| compound | symmetry | case | functional | result |
|---|---|---|---|---|
| CaLa2Te4 | P2/m | at 300 K | r²SCAN+rVV10 | frequency below which heat is carried in 100 nm grains (50%) 44 cm-1; frequency below which heat is carried in 100 nm grains (90%) 108 cm-1 |
| tetragonal TiTa2Pd | #99 | - | r2SCAN | mean Bader basin volume (Ti) 11.1 Å³; mean Bader basin volume (Ta) 17.8 Å³; mean Bader basin volume (Pd) 20.6 Å³ |
| YAuGa5 | P4/mmm | - | r2SCAN | absorption of a small sphere in water (400 to 700 nm) 12 μm²/μm³; absorption of a small sphere in water (700 to 1350 nm) 3.6 μm²/μm³ |
| cubic ordered Zr0.75Ti0.25O2 | #215 | - | r2SCAN | lowest optical phonon at the zone centre (negative if imaginary) 140.5 cm⁻¹ |